DFT (r2SCAN) gives monoclinic NaCa4F10 (sodium calcium fluoride) [C2/m, no. 12] an average QTAIM atomic volume of Na of 7.5 Å3, an average QTAIM atomic volume of Ca of 11.4 Å3 and an average QTAIM atomic volume of F of 14.6 Å3.
r²SCAN+rVV10 predicts that triclinic C26H28O4 [P-1, no. 2] has an average QTAIM atomic volume of C of 10.0 Å3, an average QTAIM atomic volume of H of 6.8 Å3 and an average QTAIM atomic volume of O of 13.4 Å3.
r²SCAN+U predicts that monoclinic WO(AsO4) [C2/c, no. 15] has an average QTAIM atomic volume of W of 9.7 Å3, an average QTAIM atomic volume of As of 7.6 Å3 and an average QTAIM atomic volume of O of 14.9 Å3.
r²SCAN+rVV10 predicts that trigonal HfPoS [P3m1, no. 156] has an average QTAIM atomic volume of Hf of 14.1 Å3, an average QTAIM atomic volume of Po of 38.6 Å3 and an average QTAIM atomic volume of S of 29.4 Å3.